Simulation summary

## ZrTeBrI in R3m
PET-OMat-S+D3(BJ) (machine-learned potential) results
remark: doubtful: the cell is unstable against strain in DFT
elastic constant C11: 49.62 GPa
elastic constant C12: 82.79 GPa
elastic constant C13: 14.49 GPa
elastic constant C33: 26.54 GPa
elastic constant C44: 7.24 GPa

## SiSe2 in P21/c
HSE06+D3 results
theoretical lowest direct bandgap: 3.18 eV
theoretical band gap with SOC: 3.11 eV
density ρ: 4.04 g/cm³
signed distance to the hull of all other phases (positive above): 6 meV atom⁻¹
lab value: SiSe2 (phase not stated): band gap = 2.4 eV, density = 3.665 g/cm³

## Ca2Cu2BiSb in P-4m2
PBEsol results
electronic density of states near the Fermi level (within about 0.4 eV): 0.076 states/eV per atom
Voigt–Reuss–Hill shear modulus: 36.59 GPa
Young's modulus E in the Hill approximation: 90.89 GPa
elastic constant C11: 105.5 GPa
elastic constant C12: 40.45 GPa
elastic constant C13: 29.87 GPa

## CrHf3N3 in P4/mmm
r²SCAN results
largest local moment: 1.59 μ_B
J_s: 0.00 T
magnitude of the spin polarisation P at the Fermi energy: 0.00 %
energy gain of the FM state over the most stable alternative spin configuration: -8 meV per magnetic atom

## Cs2Ni2US4 in C2/m
r²SCAN results
net spin moment: 0.00 μB/atom

## Ru5InSi4 in P4/mmm
r²SCAN results
⟨ε_2^inter⟩ (800–2500 nm): 20

## LaCuOS in P4/nmm
r²SCAN results
centre wavenumber of the strongest Raman band: 64 cm^-1
% of total integrated Raman intensity in the dominant peak: 44
Raman efficiency dS/dΩ of the most intense line: 1500 ×10⁻⁹ per cm per sr
total Raman scattering efficiency: 3300 ×10⁻⁹ per cm per sr
average ion-clamped dielectric constant: 6.65

## SnS2 in Fd-3m, Sb_Sn, in the growth regime where the defect forms most readily
r²SCAN with HSE06 band edges results
ΔE_f(q = +1) with the Fermi energy at the VBM: -1.03 eV
ΔE_f(q = -1) with the Fermi energy at the VBM: 2.08 eV

## ordered AlSb0.5As0.5 in P-4m2, O_As, in the growth regime where the defect forms most readily
r²SCAN+rVV10 with HSE06 band edges results
remark: further charges may be stable
ΔE_f(q = +1) with the Fermi energy at the VBM: 2.46 eV
ΔE_f(q = 0) with the Fermi energy at the VBM: 3.24 eV
ΔE_f(q = -1) with the Fermi energy at the VBM: 3.84 eV

## CuMn3O8 in R-3m
r²SCAN+U results
plasma energy: 0.22 eV
root-mean-square Fermi velocity: 1.02 ×10⁵ m/s
ω_p,min: 0.19 eV
maximum plasma energy ħω_p: 0.26 eV
resistivity–mean free path product along the best axis: 814 ×10⁻¹⁶ Ω m²

## L21 MgNi2Sn
r²SCAN results
formation enthalpy: -0.23 eV per atom

## SrCu2O3 in Pmmn, -0.5% uniaxial deformation along [001]
optB86b-vdW results
electronic density of states near the Fermi level (within about 0.4 eV): 0.302 states/eV per atom

## La3GdO4Cl4 in Pmm2
r²SCAN results
formation enthalpy: -3.47 eV per atom

## TbHoO2(OH)2 in Pm
r²SCAN results
remark: 4f levels left out
E_above_hull: 1 meV atom⁻¹
density ρ: 7.37 g/cm³

## MoO2Br2 in Cc
r²SCAN and r²SCAN+rVV10 results
remark: signs depend on the cell's orientation
r21: -0.15 pm/V
r11: 0.10 pm/V
r51: 0.06 pm/V
r62: 0.05 pm/V

## L21 Ni2HfAl
vdW-DF2 results
net spin moment: 0.00 μB/atom